Calculated properties

Task: estimate the r²SCAN result for LaB3O6 (space group P21/c) (temperature: 300).
Answer: max. principal κ$_{L}$ (300 K, BTE, r2SCAN) 6.07 W/m-K, isotopically pure average lattice thermal conductivity at 300 K (r2SCAN, BTE) 5.96 W/m-K, four-phonon scattering fraction for heat-carrying modes at 300 K from the Boltzmann transport equation with r2SCAN 4.6 %, r2SCAN BTE mean free path Λ$_{50}$ at 50% thermal conductivity accumulation at 300 K 18.1 nm, lattice thermal conductivity along the a axis at 300 K from the Boltzmann transport equation with r2SCAN 5.86 W/m-K and lattice thermal cond. κ$_{latt}$ ∥ b (T = 300 K, r2SCAN, Boltzmann eq.) 6.07 W/m-K

Task: estimate the r2SCAN+rVV10 result for ZnIn$_{2}$SnAs$_{4}$ (space group No. 121).
Answer: K$_{0}$ 62 GPa

Task: estimate the r2SCAN+SOC result for electrons in the conduction band of K$_{2}$B$_{2}$S$_{7}$ (space group No. 15).
Answer: largest ratio of power factor to scattering time at 300 K 20 ×10¹⁰ W/(m K² s), largest ratio of power factor to scattering time at 600 K 32 ×10¹⁰ W/(m K² s) and largest ratio of power factor to scattering time at 900 K 37 ×10¹⁰ W/(m K² s)

Q: What does r²SCAN give for Hf$_{2}$TiNiPd$_{3}$As$_{4}$ (space group No. 6)?
A: The principal EFG component V$_{zz}$ at the Ti site is -1.09 ×10²¹ V/m², the asymmetry parameter η of the Ti EFG tensor is 0.55, the Ti quadrupolar coupling constant C$_{Q}$ (absolute value) is 6.48 MHz, the maximum titanium nuclear quadrupole resonance (NQR) frequency is 1.34 MHz, the principal EFG component V$_{zz}$ at the Ni site is 1.00 ×10²¹ V/m² and the asymmetry parameter η of the Ni EFG tensor is 0.36.

Q: What does optB88-vdW give for Y at the Ba position in cubic BaNbO$_{3}$ (1 in every 8 substituted) (remark: doubtful)?
A: The density of states N(E) averaged over approximately E$_{F}$ ± 0.4 eV is 0.301 states/eV per atom.

Q: What does r²SCAN give for GaTaO4 (space group I41md) (no spin)?
A: The cell volume per atom is 10.8 Å3/atom.

Q: What does r²SCAN give for high-pressure Ama2 LiBH$_{4}$?
A: The density-of-states mass of conduction electrons is 0.80 mₑ, the conduction-band effective DOS at 300 K is 1.8e+19 cm^-3, the energy difference between the first and second conduction bands is 0.31 eV, the hole effective mass is 2.0 mₑ, the valence band DOS mass is 6.9 mₑ and the valence band effective density of states N$_{v}$ at 300 K is 4.5e+20 cm^-3.

Q: What does HSE give for a (001)-oriented AgIn$_{3}$P$_{2}$Te$_{2}$ surface (space group No. 115) (terminated by a half layer of Ag, with Te beneath, from the bulk band edges)?
A: The surface ionization potential (IP) is 5.00 eV.

Task: estimate the PET-OMat-S (machine-learned potential) result for defect chalcopyrite CdAl$_{2}$Se$_{4}$ (space group No. 82).
Answer: lowest ω$_{opt}$(Γ) (< 0 if imaginary) 63.00 1/cm

Task: estimate the r2SCAN+rVV10 result for ZrP$_{2}$S$_{8}$ (space group No. 118).
Answer: rate of change of the band gap with pressure -177 meV/GPa, calculated bandgap volume deformation potential α$_{V}$ 2.78 eV, calculated change in the smallest direct energy gap per unit volumetric strain 2.78 eV and K 15.7 GPa

Task: estimate the r²SCAN result for Al$_{2}$CS (space group No. 164).
Answer: E$_{f}$ -0.73 eV per atom

Task: estimate the DFT-LDA result for InGaSSe (space group No. 31) (ε$_{biax}$ = -1% in the (001) plane) (remark: doubtful: it relaxed to a cell whose proportions differ from the given one's by over 8%).
Answer: hole conductivity effective mass (directional harmonic mean) 0.330 mₑ, energy difference ΔE with respect to the unstrained lattice 1.042 meV/atom and average in-plane stress (σ$_{xx}$ + σ$_{yy}$)/2 (tensile > 0) -0.775 GPa